At the r2SCAN level, Li₅Se₁₂Ta₆ (P3̄1m) shows a cell volume of 431.2 Å³, a number of formula units Z of 1 and a volume per atom of 18.75 Å³.
According to PET-OMAD-S (machine-learned potential), Au7In3Sn2Bi3 (P3m1) has a unit cell volume of 355.5 Å³, a number of formula units Z of 1 and a volume per atom of 23.70 Å³.
At the r²SCAN+U+rVV10 level, HfV2O5 (P21/c) shows a unit cell volume (Z = 8) of 699.5 Å³.
At the PBEsol level, Sc2TeN (P4/mmm) shows a unit cell volume of 73.97 Å³ and a number of formula units Z of 1.
According to HSE06, CaSe₂Sn (P4/mmm) has a unit cell volume (4 atoms) of 107.2 Å³ and a volume per atom of 26.80 Å³.
According to PBEsol, Ca₂CsKSb₂ (P4mm) has a unit cell volume of 240.8 Å³ and a number of formula units Z of 1.
At the r2SCAN level, Na₃O₆SbZn₂ (C2/m) shows a unit cell volume (Z = 2) of 265.9 Å³ and a volume per atom of 11.08 Å³.
According to EAM (force field), ordered W₀.₇₅Mo₀.₂₅ (P2/m) has a cell volume of 63.49 Å³ and a number of atoms in the cell of 4.
At the PBEsol level, Ba₂CuN₂ (I4/mmm) shows a cell volume of 205.9 Å³, a number of formula units Z of 2 and a volume per atom of 20.59 Å³.
At the HSE12s level, BaPtSi₂Sn (I4mm) shows a conventional cell volume (10 atoms) of 219.6 Å³.
According to PET-OMat-S (machine-learned potential), KAg3TiSe4 (P-43m) has a cell volume of 267.1 Å³ and a number of atoms in the cell of 9.
According to PBEsol, Mn5Rh (P4/mmm) has a unit cell volume (Z = 1) of 69.85 Å³.